Simulation summary

* Sc₂Fe₃Sn in P-3m1, No. 164: r2SCAN meta-GGA volume of the conventional unit cell 99.96 Å³, number of atoms in the cell 6
* SrNiLiGa in R3m, No. 160: r2SCAN+rVV10 cell volume V (hexagonal axes) 246.6 Å³, number of formula units Z 3
* Ca₂MgPAs in Cmc2₁, No. 36: OFR2 unit cell volume 477.8 Å³, number of formula units Z 4
* CoVO₄ in Cmcm, No. 63: r2SCAN+rVV10 unit-cell volume (Z = 4) 250.4 Å³
* Pd₅Ge in C2/m, No. 12: r2SCAN meta-GGA conventional cell volume (Z = 2) 179.2 Å³
* Sn2PoTe in P4/mmm: r2SCAN meta-GGA unit cell volume (4 atoms) 133.8 Å³
* La₂AsO₂ in I4/mmm, No. 139: SevenNet-l3i5 (machine-learned potential) unit cell volume (Z = 2) 210.7 Å³
* Ca₂Cu₂HfS₅ in C2/m, No. 12: r2SCAN+rVV10 cell volume V (20 atoms) 378.8 Å³
* PdZrF₆ in R-3, No. 148: GGA-PBE unit cell volume (hexagonal axes) 431.0 Å³, number of formula units Z 3, volume per atom 17.96 Å³
* Ga₃Al₂N₄As in R3m, No. 160: PET-OMAD-S (machine-learned potential) conventional cell volume (hexagonal axes) 395.2 Å³, number of formula units Z 3
* In₃Al₃NP₅ in P3m1, No. 156: DFT-LDA unit-cell volume 248.4 Å³, number of formula units Z 1
* rock salt AgBr in Fm-3m, No. 225: DFT-LDA cell volume V 177.9 Å³, number of atoms in the cell 8
* ZrTe₂S₆ in C2/m, No. 12: r2SCAN+rVV10 unit cell volume 440.6 Å³, number of atoms in the cell 18
* SrCa₃Au₄P₄ in C2/m, No. 12: r2SCAN+SOC unit cell volume (24 atoms) 510.9 Å³
* ordered Sn₀.₂₅Si₀.₇₅ in P3m1, No. 156: PET-OMat-S (machine-learned potential) cell volume V (4 atoms) 95.72 Å³
* Ge₅C in P3m1, No. 156: SCAN unit cell volume 116.1 Å³, number of formula units Z 1
* KMnBi in P4/nmm: r2SCAN+rVV10 volume of the conventional unit cell (6 atoms) 183.8 Å³, volume per atom 30.63 Å³
* Ru3B in Cmcm: PET-OMAD-S (machine-learned potential) unit-cell volume (Z = 4) 183.4 Å³
* Ti₇Ni₆ in R-3m, No. 166: EAM (force field) unit cell volume (hexagonal axes, Z = 3) 554.7 Å³, volume per atom 14.22 Å³
* Au₃Ga₂ in P-3m1, No. 164: HISS+SOC conventional cell volume 91.79 Å³, number of formula units Z 1, volume per atom 18.36 Å³
* SrFeIO₆ in P312, No. 149: r2SCAN meta-GGA conventional cell volume 125.4 Å³, number of formula units Z 1, volume per atom 13.93 Å³
* Fe₇Co in I4/mmm, No. 139: SevenNet-0 (machine-learned potential) cell volume (16 atoms) 182.4 Å³
* HfZrGeSiO₈ in I-4, No. 82: GGA-PBE cell volume 249.0 Å³, number of formula units Z 2
* Fe2ReAl in P4/mmm: r2SCAN meta-GGA cell volume V (4 atoms) 51.44 Å³
* In4C in P-3: r2SCAN meta-GGA unit cell volume (70 atoms) 1625 Å³
* LaNi₂PbSi in I4mm, No. 107: GGA-PBEsol unit cell volume (Z = 2) 186.5 Å³, volume per atom 18.65 Å³
* CsSnBiBr₆ in P-31c, No. 163: GGA-PBEsol cell volume V (Z = 2) 769.8 Å³
* La₂Pd₁₂Au₅ in R-3m, No. 166: r2SCAN meta-GGA volume of the conventional unit cell (hexagonal axes, Z = 3) 1019 Å³
* MoS₃ in P-42₁m, No. 113: WC cell volume (Z = 4) 402.5 Å³, volume per atom 25.16 Å³
* chalcopyrite CuAlTe₂: r2SCAN+rVV10 volume of the unit cell (16 atoms) 432.5 Å³
* NbMoSi₃C₅ in R3m, No. 160: r2SCAN meta-GGA unit cell volume (hexagonal axes, 30 atoms) 349.1 Å³
* BiNi₂GaO₆ in R3, No. 146: SCAN+rVV10 (remark: doubtful) unit cell volume (hexagonal axes, Z = 3) 314.8 Å³